Formula & Space group & Case & Method & Remark & Result \\
\hline
tetragonal Sr$_4$Bi$_2$O & I4/mmm, tetragonal & Bi vacancy defect ($\mathrm{Vac_{Bi}}$) & r²SCAN+rVV10 with HSE06 band edges & By its imaginary polar vibration the perfect crystal would distort at 0 K, and these numbers are for the undistorted form & 0–0 transition energy for electron capture starting from charge state +2 0.94 eV; reorganization energy for electron capture by the q = +2 defect 0.43 eV; mean phonon energy of the q → q − 1 electron-capture transition with q = +2 21 meV; lower limit of the Huang-Rhys parameter for electron capture at q = +2 20.3; classical electron capture barrier ΔE$_b$ (initial charge +2) 0.15 eV; vertical emission energy for radiative electron capture by the +2 state 0.50 eV \\
tetradymite-type Bi2Te2Se & R-3m & Eu on Bi's site & r²SCAN+rVV10 with HSE06 band edges & further charges may be stable & 0–0 transition energy for electron capture starting from charge state 0 0.42 eV; reorganization energy for electron capture by the q = 0 defect 0.07 eV; vertical emission energy for radiative electron capture by the 0 state 0.35 eV; FWHM at room temperature of the luminescence from electron capture by a centre of charge 0 0.14 eV \\
orthorhombic Ag$_2$GeS$_3$ & Cmc2$_1$, orthorhombic & Cl at the S position ($\mathrm{Cl_{S}}$), Wyckoff position 8b at (0.16, 0.2, 0.39) & r²SCAN with HSE06 band edges & further charges may be stable & zero-phonon line for hole capture in charge state -1 1.18 eV; reorganisation energy λ for hole capture by a centre of charge -1 0.51 eV; average phonon energy for hole capture in charge state -1 19 meV; lower bound to the Huang-Rhys S factor for hole capture at a centre in charge state -1 26.7; classical activation energy for non-radiative capture of a hole by the defect with charge -1 0.22 eV; PL peak position for radiative hole capture by the -1 charge state 0.67 eV \\
MgZn3Se4 & I-42m & Zn on Se's site & r²SCAN with HSE06 band edges & - & zero-phonon line for hole capture in charge state +1 1.41 eV; reorganisation energy λ for hole capture by a centre of charge +1 0.63 eV; average phonon energy for hole capture in charge state +1 18 meV; lower bound to the Huang-Rhys S factor for hole capture at a centre in charge state +1 34.7; classical activation energy for non-radiative capture of a hole by the defect with charge +1 0.24 eV; PL peak position for radiative hole capture by the +1 charge state 0.78 eV \\
triclinic NaP$_{15}$ & P$\bar{1}$, triclinic & C at the P position ($\mathrm{C_{P}}$), 2i site at (0.02, 0.44, 0.34) & r²SCAN+rVV10 with HSE06 band edges & - & 0–0 transition energy for electron capture starting from charge state 0 1.45 eV; reorganization energy for electron capture by the q = 0 defect 0.18 eV; mean phonon energy of the q → q − 1 electron-capture transition with q = 0 32 meV; vertical emission energy for radiative electron capture by the 0 state 1.28 eV \\
monoclinic MgTi$_2$O$_2$(PO$_4$)$_2$ & P2$_1$/c, monoclinic & interstitial Ti ($\mathrm{Ti_{i}}$) & r²SCAN with HSE06 band edges & further charges may be stable & 0–0 transition energy for electron capture starting from charge state +3 2.62 eV; reorganization energy for electron capture by the q = +3 defect 0.70 eV; mean phonon energy of the q → q − 1 electron-capture transition with q = +3 80 meV; lower limit of the Huang-Rhys parameter for electron capture at q = +3 8.8; vertical emission energy for radiative electron capture by the +3 state 1.92 eV \\
trigonal Sc$_4$In$_2$O$_9$ & P$\bar{3}$c1, trigonal & N at the O position ($\mathrm{N_{O}}$), 6f position, fractional coordinates 0.31, 0, 0.25 & r²SCAN with HSE06 band edges & further charges may be stable & 0–0 transition energy for electron capture starting from charge state 0 3.23 eV; reorganization energy for electron capture by the q = 0 defect 0.95 eV; mean phonon energy of the q → q − 1 electron-capture transition with q = 0 59 meV; lower limit of the Huang-Rhys parameter for electron capture at q = 0 16.1; classical electron capture barrier ΔE$_b$ (initial charge 0) 1.36 eV; vertical emission energy for radiative electron capture by the 0 state 2.28 eV \\
trigonal Mg$_2$ZnP$_2$ & P3m1, trigonal & Zn on the P site ($\mathrm{Zn_{P}}$), Wyck. 1a, frac. coords. 0 0 0.61 & r²SCAN with HSE06 band edges & further charges may be stable & 0–0 transition energy for electron capture starting from charge state +1 0.85 eV; reorganization energy for electron capture by the q = +1 defect 0.38 eV; mean phonon energy of the q → q − 1 electron-capture transition with q = +1 23 meV; lower limit of the Huang-Rhys parameter for electron capture at q = +1 16.5; classical electron capture barrier ΔE$_b$ (initial charge +1) 0.14 eV; vertical emission energy for radiative electron capture by the +1 state 0.47 eV \\
L-SbOF & Pnma & Sn on Sb's site & r²SCAN+rVV10 with HSE06 band edges & - & 0–0 transition energy for electron capture starting from charge state 0 3.00 eV; reorganization energy for electron capture by the q = 0 defect 1.12 eV; mean phonon energy of the q → q − 1 electron-capture transition with q = 0 52 meV; lower limit of the Huang-Rhys parameter for electron capture at q = 0 21.6; classical electron capture barrier ΔE$_b$ (initial charge 0) 0.80 eV; vertical emission energy for radiative electron capture by the 0 state 1.89 eV \\
2H-MoS$_2$ & P6$_3$/mmc, hexagonal & Ir at the Mo position ($\mathrm{Ir_{Mo}}$) & DD-RSH-CAM & further charges may be stable & zero-phonon line for hole capture in charge state -1 0.83 eV; reorganisation energy λ for hole capture by a centre of charge -1 0.20 eV; average phonon energy for hole capture in charge state -1 19 meV; classical activation energy for non-radiative capture of a hole by the defect with charge -1 0.50 eV; PL peak position for radiative hole capture by the -1 charge state 0.63 eV; emission bandwidth at room temperature for hole capture by a center of charge -1 0.24 eV \\
alpha-Mg$_3$N$_2$ & - & Cu at the Mg position ($\mathrm{Cu_{Mg}}$) & r²SCAN with HSE06 band edges & further charges may be stable & zero-phonon line for hole capture in charge state -1 1.63 eV; reorganisation energy λ for hole capture by a centre of charge -1 0.50 eV; average phonon energy for hole capture in charge state -1 50 meV; lower bound to the Huang-Rhys S factor for hole capture at a centre in charge state -1 10.1; classical activation energy for non-radiative capture of a hole by the defect with charge -1 0.64 eV; PL peak position for radiative hole capture by the -1 charge state 1.13 eV \\
rock-salt MgO & - & Pt at an interstitial site ($\mathrm{Pt_{i}}$) & HSE06 hybrid DFT & further charges may be stable & 0–0 transition energy for electron capture starting from charge state +1 3.83 eV; reorganization energy for electron capture by the q = +1 defect 1.48 eV; mean phonon energy of the q → q − 1 electron-capture transition with q = +1 65 meV; lower limit of the Huang-Rhys parameter for electron capture at q = +1 22.7; classical electron capture barrier ΔE$_b$ (initial charge +1) 0.93 eV; vertical emission energy for radiative electron capture by the +1 state 2.35 eV \\
BeCdSi2P4 & I-4 & As on Si's site, site 2d at 0 0.5 0.75 & r²SCAN with HSE06 band edges & - & zero-phonon line for hole capture in charge state 0 1.56 eV; reorganisation energy λ for hole capture by a centre of charge 0 0.22 eV; average phonon energy for hole capture in charge state 0 38 meV; lower bound to the Huang-Rhys S factor for hole capture at a centre in charge state 0 5.8; classical activation energy for non-radiative capture of a hole by the defect with charge 0 2.04 eV; PL peak position for radiative hole capture by the 0 charge state 1.34 eV \\
monoclinic Sr(SCN)$_2$ & C2/c, monoclinic & N vacancy defect ($\mathrm{Vac_{N}}$) & r²SCAN with HSE06 band edges & further charges may be stable & 0–0 transition energy for electron capture starting from charge state +1 2.87 eV; reorganization energy for electron capture by the q = +1 defect 0.76 eV; mean phonon energy of the q → q − 1 electron-capture transition with q = +1 77 meV; classical electron capture barrier ΔE$_b$ (initial charge +1) 1.45 eV; vertical emission energy for radiative electron capture by the +1 state 2.10 eV; FWHM at room temperature of the luminescence from electron capture by a centre of charge +1 0.60 eV \\
trigonal ordered MgTe$_{0.8}$Se$_{0.2}$ & P3m1, trigonal & Te vacancy defect ($\mathrm{Vac_{Te}}$), 1b site (1/3, 2/3, 0.82) & r²SCAN+rVV10 with HSE06 band edges & further charges may be stable & zero-phonon line for hole capture in charge state 0 1.54 eV; reorganisation energy λ for hole capture by a centre of charge 0 1.01 eV \\
4H-SiC & - & Sr at the Si position ($\mathrm{Sr_{Si}}$), Wyck. 2a, frac. coords. 0 0 0 & r²SCAN with HSE06 band edges & further charges may be stable & 0–0 transition energy for electron capture starting from charge state 0 1.69 eV; reorganization energy for electron capture by the q = 0 defect 0.32 eV; mean phonon energy of the q → q − 1 electron-capture transition with q = 0 74 meV; lower limit of the Huang-Rhys parameter for electron capture at q = 0 4.3; classical electron capture barrier ΔE$_b$ (initial charge 0) 1.46 eV; vertical emission energy for radiative electron capture by the 0 state 1.37 eV \\
La2SiO5 & C2/c & O vacancy, site 4e at 0 0.25 0.25 & r²SCAN with HSE06 band edges & further charges may be stable & zero-phonon line for hole capture in charge state +1 3.60 eV; reorganisation energy λ for hole capture by a centre of charge +1 1.12 eV; average phonon energy for hole capture in charge state +1 46 meV; lower bound to the Huang-Rhys S factor for hole capture at a centre in charge state +1 24.4; classical activation energy for non-radiative capture of a hole by the defect with charge +1 1.37 eV; PL peak position for radiative hole capture by the +1 charge state 2.48 eV \\
Zn3O(SO4)2 & P21/m & C on O's site, site 2e at 0.63 0.25 0.26 & r²SCAN with HSE06 band edges & - & 0–0 transition energy for electron capture starting from charge state +1 3.23 eV; reorganization energy for electron capture by the q = +1 defect 1.53 eV; mean phonon energy of the q → q − 1 electron-capture transition with q = +1 92 meV; classical electron capture barrier ΔE$_b$ (initial charge +1) 0.47 eV; vertical emission energy for radiative electron capture by the +1 state 1.69 eV; FWHM at room temperature of the luminescence from electron capture by a centre of charge +1 0.91 eV \\
wurtzite MgTe & P6$_3$mc, hexagonal & Sb at the Te position ($\mathrm{Sb_{Te}}$) & r²SCAN+rVV10 with HSE06 band edges & - & 0–0 transition energy for electron capture starting from charge state 0 2.20 eV; reorganization energy for electron capture by the q = 0 defect 0.40 eV; mean phonon energy of the q → q − 1 electron-capture transition with q = 0 27 meV; lower limit of the Huang-Rhys parameter for electron capture at q = 0 14.5; classical electron capture barrier ΔE$_b$ (initial charge 0) 2.05 eV; vertical emission energy for radiative electron capture by the 0 state 1.81 eV \\
ZB InP & - & Ru at the In position ($\mathrm{Ru_{In}}$) & r²SCAN+rVV10 with HSE06 band edges & - & zero-phonon line for hole capture in charge state 0 0.79 eV; reorganisation energy λ for hole capture by a centre of charge 0 0.17 eV; average phonon energy for hole capture in charge state 0 26 meV; lower bound to the Huang-Rhys S factor for hole capture at a centre in charge state 0 6.5; classical activation energy for non-radiative capture of a hole by the defect with charge 0 0.55 eV; PL peak position for radiative hole capture by the 0 charge state 0.61 eV \\
HfTi3O8 & P-1 & interstitial Ti & r²SCAN with HSE06 band edges & further charges may be stable & zero-phonon line for hole capture in charge state +3 2.39 eV; reorganisation energy λ for hole capture by a centre of charge +3 1.01 eV; average phonon energy for hole capture in charge state +3 70 meV; classical activation energy for non-radiative capture of a hole by the defect with charge +3 0.48 eV; PL peak position for radiative hole capture by the +3 charge state 1.39 eV \\
TmOI & P4/nmm & Se on I's site & r²SCAN+rVV10 with HSE06 band edges & - & 0–0 transition energy for electron capture starting from charge state 0 3.32 eV; reorganization energy for electron capture by the q = 0 defect 0.83 eV; mean phonon energy of the q → q − 1 electron-capture transition with q = 0 23 meV; lower limit of the Huang-Rhys parameter for electron capture at q = 0 35.6; classical electron capture barrier ΔE$_b$ (initial charge 0) 1.86 eV; vertical emission energy for radiative electron capture by the 0 state 2.49 eV \\
orthorhombic ZnInGaO$_4$ & Cmcm, orthorhombic & Li at the Zn position ($\mathrm{Li_{Zn}}$) & r²SCAN with HSE06 band edges & further charges may be stable & 0–0 transition energy for electron capture starting from charge state 0 1.55 eV; reorganization energy for electron capture by the q = 0 defect 1.01 eV; mean phonon energy of the q → q − 1 electron-capture transition with q = 0 49 meV; lower limit of the Huang-Rhys parameter for electron capture at q = 0 20.5; classical electron capture barrier ΔE$_b$ (initial charge 0) 0.07 eV \\
monoclinic DyMoO$_4$Cl & C2/m, monoclinic & Mn at the Mo position ($\mathrm{Mn_{Mo}}$) & r²SCAN with HSE06 band edges & further charges may be stable & 0–0 transition energy for electron capture starting from charge state 0 2.19 eV; reorganization energy for electron capture by the q = 0 defect 0.90 eV; mean phonon energy of the q → q − 1 electron-capture transition with q = 0 76 meV; lower limit of the Huang-Rhys parameter for electron capture at q = 0 11.9; classical electron capture barrier ΔE$_b$ (initial charge 0) 0.47 eV; vertical emission energy for radiative electron capture by the 0 state 1.29 eV \\